Simulation summary

Crystal; Space group; Functional; Result
ordered In0.6Al0.2Ga0.2P; C222_1; SevenNet-0 (machine-learned potential); "cell volume 959.0 Å³; number of atoms in the cell 40"
CuS; F-43m; r²SCAN; cell volume (Z = 4) 137.9 Å³
Ti2ZrHfSb2; I4mm; GGA-PBEsol; "conventional cell volume 237.6 Å³; number of formula units Z 2"
In4Ni; Pm-3m; PET-OMat-S (machine-learned potential); "cell volume 125.8 Å³; number of atoms in the cell 5"